Simulation summary

[DFT (r2SCAN)] Sc3MgO (Cmmm) (remark: metallic, and in good metals electrons carry most of the heat): bulk modulus divided by modulus of rigidity = 1.49, longitudinal sound velocity vL = 7.07 km s⁻¹, S-wave velocity VS = 4.21 km s⁻¹, mean acoustic wave velocity = 4.66 km s⁻¹, TD = 527 K, minimum lattice contribution to the thermal conductivity = 1.2 W/(m·K)